Calculated properties

| Compound | Space group | Theory | Bulk modulus [GPa] |
|---|---|---|---|
| monoclinic Cs2HfMo3O12 | C2/c, No. 15 | r2SCAN | 21.1 |
| monoclinic BaGa2Ge2O8 | C2/c, No. 15 | r2SCAN | 72.9 |
| triclinic SrZnSn(PO4)2 | P-1, No. 2 | r2SCAN | 37.8 |
| triclinic ZnV3O7 | P-1, No. 2 | r2SCAN+U | 74.0 |
| tetragonal Ca4Bi2S | I4/mmm, No. 139 | r2SCAN+rVV10 | 41.2 |
| monoclinic zinc(II) acetate dihydrate | C2/c, No. 15 | r2SCAN+rVV10 | 13.5 |
| orthorhombic Ba3TaAs3O | Pnma, No. 62 | r2SCAN+rVV10 | 41.6 |
| monoclinic CdH2P2O7 | C2/c, No. 15 | r2SCAN | 53.1 |